Calculated properties

We ran r2SCAN+D3(BJ) on GaAlSe₃ [Cmc2₁, #36] (+2% uniaxial strain along [001], other dimensions held) and found that its orientationally averaged effective hole mass (harmonic average) is 0.735 m₀, its ΔE vs. the undeformed cell is 3.646 meV/atom and its tension-positive uniaxial stress is 2.592 GPa.
When C₅H₁₀N₂O₂ [P2₁/c, #14] is calculated with r2SCAN+rVV10, the B/G is 2.49, the longitudinal sound velocity vL is 4.19 km s⁻¹, the shear sound velocity is 2.14 km s⁻¹, the average sound speed v_avg is 2.40 km s⁻¹, the ΘD is 350 K and the κph,min is 1.1 W/mK.
We ran r2SCAN on Nb₆MoSn [Pm-3, #200] and found that its 4d-projected local density of states at the Fermi level per eV per niobium atom is 0.62, its 4d-projected local density of states at the Fermi level per eV per molybdenum atom is 0.64, its 5s-projected local density of states at the Fermi level per eV per tin atom is 0.018 and its 5p-projected local density of states at the Fermi level per eV per tin atom is 0.078.
When Ba₆Ti₅OS₁₅ [C222₁, #20] is calculated with r2SCAN, the compression modulus is 51 GPa.